First-principles data

At the r2SCAN meta-GGA level, a (301) slab of Ga$_{5}$Zr$_{4}$ (space group I4/mmm) shows a work function Φ of 4.26 eV.

According to r2SCAN meta-GGA, AlPt$_{12}$Fe$_{3}$ (space group P4/mmm) (+0.75% biaxial strain in the (001) plane) has a D(E) averaged from about 0.4 eV below to about 0.4 eV above E$_{F}$ of 0.666 states/eV per atom, a spin polarisation in the vicinity of the Fermi level of -1.72 % and a largest single-site spin moment (m$_{max}$) of 3.553 Bohr magnetons.

According to PET-OMat-S (machine-learned potential), V2CPb (space group P63/mmc) (on the lattice of V2CSn) has a lowest Γ-point phonon frequency excluding acoustic modes (imaginary reported as negative) of 54.90 cm-1.

At the r2SCAN+U level, Al$_{5}$Fe$_{3}$O$_{12}$ (space group C2/m) shows a spacing between the uppermost valence band and the next one of like spin of 0.00 eV.

At the r2SCAN meta-GGA level, Er1 Ga3 Ru1 (space group Pm-3m) (remark: 4f moments left out) shows a net magnetic moment μ of 0.00 μB/atom.

At the r2SCAN meta-GGA level, Sc2O2(TeO3) (space group P21/c) shows an atomic volume of 13.9 Å3/atom.

At the r2SCAN meta-GGA level, Sn$_{4}$Cu$_{2}$NbZr (space group Cm) (at 8 GPa) shows an atomic volume of 18.2 Å3/atom.

According to r2SCAN meta-GGA, VBiSrO$_{5}$ (space group P-1) (at 600 K) has a lattice thermal conductivity (k$_{L}$) of 1.5 W m⁻¹ K⁻¹, a phonon thermal conductivity of the isotopically pure crystal of 1.5 W m⁻¹ K⁻¹, a lattice contribution to the thermal conductivity with 100 nm grains of 1.3 W m⁻¹ K⁻¹, a phononic thermal diffusivity of 0.61 mm²/s, an isochoric heat capacity per unit volume of 2.42 MJ/(m³ K) and a heat-capacity-weighted anharmonic phonon linewidth as a percentage of frequency of 7.2.